First-principles data

[r²SCAN] Sc3Cu3Sb4 [I-43d, #220]: per-atom electron population of the occupied Sc(3d) states = 1.9, DOS-weighted average of E − E_VBM over occupied Sc 3d states = -2.19 eV, per-atom electron population of the occupied Cu(3d) states = 9.7, DOS-weighted average of E − E_VBM over occupied Cu 3d states = -3.80 eV, per-atom electron population of the occupied Sb(5s) states = 1.7, DOS-weighted average of E − E_VBM over occupied Sb 5s states = -9.63 eV
[r2SCAN+U] GaV2O6 [Cm, #8]: per-atom electron population of the occupied Ga(4s) states = 0.5, DOS-weighted average of E − E_VBM over occupied Ga 4s states = -7.69 eV, per-atom electron population of the occupied Ga(4p) states = 0.7, DOS-weighted average of E − E_VBM over occupied Ga 4p states = -5.68 eV, per-atom electron population of the occupied V(3d) states = 2.9, DOS-weighted average of E − E_VBM over occupied V 3d states = -4.82 eV
[r²SCAN] Rh2Pt2Zn [C2/m, #12]: per-atom electron population of the occupied Rh(4d) states = 8.3, centre of gravity of the occupied Rh 4d states with respect to the Fermi energy = -2.69 eV, per-atom electron population of the occupied Pt(5d) states = 9.0, centre of gravity of the occupied Pt 5d states with respect to the Fermi energy = -3.67 eV, per-atom electron population of the occupied Zn(3d) states = 10, centre of gravity of the occupied Zn 3d states with respect to the Fermi energy = -7.24 eV
[r2SCAN+rVV10] K3CeNp3S8 [R-3m]: per-atom electron population of the occupied K(3p) states = 6.0, centre of gravity of the occupied K 3p states with respect to the Fermi energy = -14.30 eV, per-atom electron population of the occupied Ce(5d) states = 1.9, per-atom electron population of the occupied Ce(4f) states = 1.2, centre of gravity of the occupied Ce 4f states with respect to the Fermi energy = -0.63 eV, per-atom electron population of the occupied Np(6d) states = 2.0
[r²SCAN] ScZrAu2Ga2 [P-6m2, #187]: per-atom electron population of the occupied Sc(3d) states = 1.8, centre of gravity of the occupied Sc 3d states with respect to the Fermi energy = -2.19 eV, per-atom electron population of the occupied Zr(4d) states = 3.1, centre of gravity of the occupied Zr 4d states with respect to the Fermi energy = -2.27 eV, per-atom electron population of the occupied Au(5d) states = 9.5, centre of gravity of the occupied Au 5d states with respect to the Fermi energy = -5.35 eV
[r²SCAN] Sr5PdAg2 [Pbam, #55]: per-atom electron population of the occupied Pd(4d) states = 9.7, centre of gravity of the occupied Pd 4d states with respect to the Fermi energy = -3.00 eV, per-atom electron population of the occupied Ag(4d) states = 9.9, centre of gravity of the occupied Ag 4d states with respect to the Fermi energy = -4.90 eV
[r²SCAN] CsRb2ZnF6 [P2_1/c, #14]: per-atom electron population of the occupied F(2p) states = 5.7, centre of gravity of the occupied F 2p states with respect to the Fermi energy = -1.73 eV
[r²SCAN] ScPd4In3 [I4/mmm, #139]: per-atom electron population of the occupied In(5p) states = 2.2, centre of gravity of the occupied In 5p states with respect to the Fermi energy = -3.48 eV
[r2SCAN+rVV10] Ba2AuSe [Cmcm, #63]: per-atom electron population of the occupied Ba(5p) states = 6.0, centre of gravity of the occupied Ba 5p states with respect to the Fermi energy = -14.43 eV, per-atom electron population of the occupied Au(5d) states = 9.8, centre of gravity of the occupied Au 5d states with respect to the Fermi energy = -4.70 eV, per-atom electron population of the occupied Se(4p) states = 5.5, centre of gravity of the occupied Se 4p states with respect to the Fermi energy = -3.50 eV
[r²SCAN] YRh2Ga5 [Immm, #71]: per-atom electron population of the occupied Ga(4p) states = 2.1, centre of gravity of the occupied Ga 4p states with respect to the Fermi energy = -3.83 eV
[r2SCAN+rVV10] C26H20N2O8 [P-1, #2]: per-atom electron population of the occupied N(2p) states = 3.6, DOS-weighted average of E − E_VBM over occupied N 2p states = -3.91 eV
[r²SCAN] CuTi4S8 [F-43m, #216]: per-atom electron population of the occupied Cu(3d) states = 9.6, centre of gravity of the occupied Cu 3d states with respect to the Fermi energy = -2.59 eV, per-atom electron population of the occupied Ti(3d) states = 2.6, centre of gravity of the occupied Ti 3d states with respect to the Fermi energy = -3.60 eV, per-atom electron population of the occupied S(3p) states = 4.6, centre of gravity of the occupied S 3p states with respect to the Fermi energy = -3.75 eV
[r²SCAN] Ag8Zn3Al2 [C2/m, #12]: per-atom electron population of the occupied Ag(4d) states = 9.8, centre of gravity of the occupied Ag 4d states with respect to the Fermi energy = -5.07 eV, per-atom electron population of the occupied Zn(3d) states = 10, centre of gravity of the occupied Zn 3d states with respect to the Fermi energy = -7.68 eV, per-atom electron population of the occupied Al(3p) states = 3.0, centre of gravity of the occupied Al 3p states with respect to the Fermi energy = -3.17 eV
[r²SCAN] Zr3VRu4 [P4/mmm, #123]: per-atom electron population of the occupied Zr(4d) states = 2.9, centre of gravity of the occupied Zr 4d states with respect to the Fermi energy = -3.01 eV, per-atom electron population of the occupied V(3d) states = 3.7, centre of gravity of the occupied V 3d states with respect to the Fermi energy = -2.40 eV, per-atom electron population of the occupied Ru(4d) states = 7.4, centre of gravity of the occupied Ru 4d states with respect to the Fermi energy = -2.88 eV
[r²SCAN] Sc2CrCo3 [P6_3/mmc, #194]: per-atom electron population of the occupied Sc(3d) states = 1.9, centre of gravity of the occupied Sc 3d states with respect to the Fermi energy = -1.96 eV, per-atom electron population of the occupied Cr(3d) states = 5.1, centre of gravity of the occupied Cr 3d states with respect to the Fermi energy = -2.04 eV, per-atom electron population of the occupied Co(3d) states = 7.8, centre of gravity of the occupied Co 3d states with respect to the Fermi energy = -2.46 eV
[r²SCAN] Sr2Pd5Zn4 [Fmmm, #69]: per-atom electron population of the occupied Pd(4d) states = 9.6, centre of gravity of the occupied Pd 4d states with respect to the Fermi energy = -2.94 eV, per-atom electron population of the occupied Zn(3d) states = 10, centre of gravity of the occupied Zn 3d states with respect to the Fermi energy = -7.31 eV
[r²SCAN] ordered W0.25Mo0.75 [Cm, #8]: per-atom electron population of the occupied W(5d) states = 4.8, centre of gravity of the occupied W 5d states with respect to the Fermi energy = -3.09 eV, per-atom electron population of the occupied Mo(4d) states = 5.2, centre of gravity of the occupied Mo 4d states with respect to the Fermi energy = -3.02 eV
[r²SCAN] Na2S4O6·2H2O [C2]: per-atom electron population of the occupied H(1s) states = 0.3, DOS-weighted average of E − E_VBM over occupied H 1s states = -7.22 eV, per-atom electron population of the occupied S(3p) states = 2.7, DOS-weighted average of E − E_VBM over occupied S 3p states = -3.45 eV, per-atom electron population of the occupied O(2p) states = 4.9, DOS-weighted average of E − E_VBM over occupied O 2p states = -3.51 eV
[r²SCAN] CaAu4Ge2 [C2/m, #12]: per-atom electron population of the occupied Au(5d) states = 9.7, centre of gravity of the occupied Au 5d states with respect to the Fermi energy = -4.67 eV, per-atom electron population of the occupied Ge(4s) states = 1.5, centre of gravity of the occupied Ge 4s states with respect to the Fermi energy = -9.12 eV, per-atom electron population of the occupied Ge(4p) states = 3.2, centre of gravity of the occupied Ge 4p states with respect to the Fermi energy = -3.69 eV
[r2SCAN+rVV10] C11H8Br3O7Re [P-1, #2]: per-atom electron population of the occupied Re(5d) states = 5.6, DOS-weighted average of E − E_VBM over occupied Re 5d states = -2.58 eV, per-atom electron population of the occupied H(1s) states = 0.5, DOS-weighted average of E − E_VBM over occupied H 1s states = -6.13 eV, per-atom electron population of the occupied C(2p) states = 2.4, DOS-weighted average of E − E_VBM over occupied C 2p states = -5.77 eV
[r²SCAN] BaCuIn2Sn [I4mm, #107]: per-atom electron population of the occupied Ba(5p) states = 6.0, centre of gravity of the occupied Ba 5p states with respect to the Fermi energy = -13.77 eV, per-atom electron population of the occupied Cu(3d) states = 9.8, centre of gravity of the occupied Cu 3d states with respect to the Fermi energy = -3.02 eV, per-atom electron population of the occupied In(5s) states = 1.3, centre of gravity of the occupied In 5s states with respect to the Fermi energy = -5.23 eV
[r²SCAN] La2YAl2 [P4/mbm, #127]: per-atom electron population of the occupied Al(3p) states = 2.3, centre of gravity of the occupied Al 3p states with respect to the Fermi energy = -1.16 eV
[r²SCAN] Ca2RuAgN [P4/mmm, #123]: per-atom electron population of the occupied Ru(4d) states = 7.2, centre of gravity of the occupied Ru 4d states with respect to the Fermi energy = -2.01 eV, per-atom electron population of the occupied Ag(4d) states = 9.9, centre of gravity of the occupied Ag 4d states with respect to the Fermi energy = -4.88 eV, per-atom electron population of the occupied N(2p) states = 4.3, centre of gravity of the occupied N 2p states with respect to the Fermi energy = -4.55 eV
[r²SCAN] Mg3In4Sn [C2/m, #12]: per-atom electron population of the occupied Sn(5p) states = 2.9, centre of gravity of the occupied Sn 5p states with respect to the Fermi energy = -2.63 eV
[r²SCAN] SrCoN3 [Cmcm, #63]: per-atom electron population of the occupied Co(3d) states = 7.4, centre of gravity of the occupied Co 3d states with respect to the Fermi energy = -2.91 eV, per-atom electron population of the occupied N(2p) states = 3.7, centre of gravity of the occupied N 2p states with respect to the Fermi energy = -5.66 eV
[r2SCAN+rVV10] Cs2LaGdS4 [P-3m1]: per-atom electron population of the occupied Gd(4f) states = 7.1, DOS-weighted average of E − E_VBM over occupied Gd 4f states = -3.79 eV, per-atom electron population of the occupied S(3p) states = 4.9, DOS-weighted average of E − E_VBM over occupied S 3p states = -1.09 eV
[r²SCAN] Ba2Au15Sn2 [R-3m, #166]: per-atom electron population of the occupied Sn(5p) states = 2.8, centre of gravity of the occupied Sn 5p states with respect to the Fermi energy = -3.42 eV
[r2SCAN+rVV10] Cs5AsP4Se12 [P4_2/m, #84]: per-atom electron population of the occupied Cs(5p) states = 6.0, DOS-weighted average of E − E_VBM over occupied Cs 5p states = -8.06 eV, per-atom electron population of the occupied As(4s) states = 2.0, DOS-weighted average of E − E_VBM over occupied As 4s states = -9.92 eV, per-atom electron population of the occupied As(4p) states = 2.7, per-atom electron population of the occupied P(3p) states = 3.0
[r²SCAN] LaPtAl4Ge2 [R-3m, #166]: per-atom electron population of the occupied La(5d) states = 2.0, centre of gravity of the occupied La 5d states with respect to the Fermi energy = -2.69 eV, per-atom electron population of the occupied La(4f) states = 0.2, centre of gravity of the occupied La 4f states with respect to the Fermi energy = -1.66 eV, per-atom electron population of the occupied Pt(5d) states = 9.0, centre of gravity of the occupied Pt 5d states with respect to the Fermi energy = -4.69 eV
[r²SCAN] La2Cu3Ga5 [P-4m2]: per-atom electron population of the occupied Ga(4s) states = 1.1, centre of gravity of the occupied Ga 4s states with respect to the Fermi energy = -6.66 eV, per-atom electron population of the occupied Ga(4p) states = 2.3, centre of gravity of the occupied Ga 4p states with respect to the Fermi energy = -2.79 eV
[r²SCAN] MnRhS4 [P2_1/c, #14]: per-atom electron population of the occupied Mn(3d) states = 6.0, centre of gravity of the occupied Mn 3d states with respect to the Fermi energy = -1.37 eV, per-atom electron population of the occupied Rh(4d) states = 7.9, centre of gravity of the occupied Rh 4d states with respect to the Fermi energy = -3.44 eV, per-atom electron population of the occupied S(3p) states = 4.2, centre of gravity of the occupied S 3p states with respect to the Fermi energy = -5.16 eV
[r²SCAN] LaNiRhGaSb [P4/nmm]: per-atom electron population of the occupied Rh(4d) states = 8.5, centre of gravity of the occupied Rh 4d states with respect to the Fermi energy = -2.49 eV, per-atom electron population of the occupied Ga(4s) states = 1.2, centre of gravity of the occupied Ga 4s states with respect to the Fermi energy = -6.80 eV, per-atom electron population of the occupied Ga(4p) states = 1.9, centre of gravity of the occupied Ga 4p states with respect to the Fermi energy = -3.08 eV